monoclinic Cu$_3$Cr(PO$_4$)$_4$ (space group Pm, monoclinic); DFT (r2SCAN); local magnetic moment on Cr: 1.87 Bohr magnetons
hexagonal LaFeCo$_3$B (space group P6/mmm, hexagonal); DFT (r2SCAN); local magnetic moment on Fe: 2.94 Bohr magnetons; local magnetic moment on Co: 0.99 Bohr magnetons; local magnetic moment on B: -0.08 Bohr magnetons
tetragonal Ni$_2$Ir (space group I4/mmm, tetragonal); DFT (r2SCAN); local magnetic moment on Ni: 0.87 Bohr magnetons; local magnetic moment on Ir: 0.66 Bohr magnetons
monoclinic Rb$_2$LiPa$_2$Se$_6$ (space group C2/m, monoclinic); r2SCAN+rVV10; local magnetic moment on Pa: 0.48 Bohr magnetons
tetragonal La$_2$TiAu$_3$Ge$_4$ (space group P-4m2, tetragonal); DFT (r2SCAN); local magnetic moment on La: 0.05 Bohr magnetons; local magnetic moment on Ti: 0.72 Bohr magnetons
trigonal RaMn$_2$F$_6$ (space group P-31m, trigonal); r2SCAN+U; local magnetic moment on Mn: 4.27 Bohr magnetons; local magnetic moment on F: 0.06 Bohr magnetons
Sr3NiInO6 (space group C2/c); r2SCAN+U; local magnetic moment on Ni: 0.98 Bohr magnetons
tetragonal ZrTiGa (space group P4/nmm, tetragonal); DFT (r2SCAN); local magnetic moment on Ti: 0.72 Bohr magnetons